DFT results

- Cu3SnS4 [P-43m]: r2SCAN meta-GGA occupied S 3p band centre relative to EF -3.89 eV
- Rb2Ca3Br8 [C2/m]: r²SCAN+rVV10 shifted to the HSE06 gap absorption threshold for vertical transitions at α = 1 μm⁻¹ 5.90 eV, theoretical absorption threshold measured from the band-gap energy 0.13 eV, absorption threshold for vertical transitions at α = 10 μm⁻¹ 6.48 eV, direct optical absorption coefficient α at λ = 589 nm 0.00 per μm, theoretical maximum power conversion efficiency of a 0.5 μm thick solar cell from direct absorption 0.0 %
- MoO3 on InSe: r²SCAN+rVV10 (remark: unreliable, as it has next to no gap) interfacial binding energy (Eb) 8.91 meV Å⁻², interlayer spacing 3.00 Å, interfacial dipole shift 0.683 eV
- Rh3 V1 [Pm-3m], substitutional La on the vanadium site (La_V), 1 in 8: r2SCAN meta-GGA ΔE_sub 0.82 eV
- Cu1 Ga1 Ni1 Zn1 [P4mm]: r2SCAN meta-GGA Vzz(Ga) -0.64 ×10²¹ V/m², quadrupole asymmetry parameter for gallium 0.00, absolute value of eQV_zz/h at the gallium nucleus 2.66 MHz, highest zero-field quadrupole resonance frequency of the Ga nuclei 1.33 MHz
- Ac3 Al2 Mo1 O9 [P-3m1]: r²SCAN+U average volume of aluminum atoms by Bader partitioning 3.1 Å³, average volume of actinium atoms by Bader partitioning 19.6 Å³, average volume of molybdenum atoms by Bader partitioning 11.0 Å³, average volume of oxygen atoms by Bader partitioning 12.0 Å³
- Al1 Ga2 Rh3 [P4/mmm]: r2SCAN meta-GGA absolute value of eQV_zz/h at the aluminum nucleus 1.14 MHz, highest zero-field quadrupole resonance frequency of the Al nuclei 0.342 MHz
- CaMgSbI, sheet, two layers, parallel, I over Ca: rVV10 adhesion energy between the two layers 0.232 J m-2
- Ca1 Ge2 Ir1 [Cmcm]: r2SCAN meta-GGA elastic constant C11 126 GPa, elastic constant C12 67.3 GPa, elastic constant C13 69.7 GPa, elastic constant C22 182 GPa, elastic constant C23 107 GPa, elastic constant C33 105 GPa
- Ca2 Cu1 Ga3 Zn4 [P-4m2]: r2SCAN meta-GGA Ga 4p orbital occupancy per atom 3.4, occupied Ga 4p band centre relative to EF -2.48 eV
- Hg1 Mg1 Se4 Zn2 [I-42m], substitutional Cu on the Zn site (Cu_Zn), 1 in 8: HSE06 hybrid DFT theoretical widest band gap in the vicinity of the Fermi level 1.473 eV, theoretical energy gap between occupied and unoccupied states 0.000 eV
- bismuth oxyselenide [I4/mmm]: r2SCAN meta-GGA wavenumber shift per unit pressure of the highest-lying mode 6.0 cm-1/GPa, Grüneisen parameter γi of the highest-wavenumber mode 1.17, minimum Grüneisen coefficient of vibrational modes with wavenumbers of at least 50 cm-1 0.76, bulk modulus (K) 85 GPa